First-principles data

HfZrPt2Se8 in C2/m was studied in PET-MAD-S 1.6+D3(BJ) (machine-learned potential), where its unit cell volume equals 556.9 Å³, its number of formula units Z equals 2 and its volume per atom equals 23.20 Å³. Ta3Cr8In in P3m1 was studied in DFT-r2SCAN, where its conventional cell volume (12 atoms) equals 165.0 Å³. ZrAl2 (zirconium dialuminide) in No. 191 was studied in vdW-DF3-opt2, where its unit cell volume (Z = 1) equals 53.58 Å³. Zn3Sb2O3F6 in No. 217 was studied in DFT-HSE06, where its unit cell volume equals 1149 Å³ and its number of atoms in the cell equals 56. PbB2S3F2 in No. 157 was studied in r2SCAN+rVV10, where its unit-cell volume equals 132.9 Å³ and its number of atoms in the cell equals 8. Within DFT-r2SCAN, CdB2SiO6 in No. 148 is found to have a volume of the conventional unit cell (hexagonal axes) of 273.9 Å³ and a number of atoms in the cell of 30. Within DFT-PBEsol, ordered Cs0.5Rb0.5K2TeH in No. 139 is found to have a conventional cell volume of 645.4 Å³ and a number of atoms in the cell of 20. UO2(SeO3) in C2/c was studied in r2SCAN+D4, where its unit-cell volume equals 1861 Å³ and its number of atoms in the cell equals 112.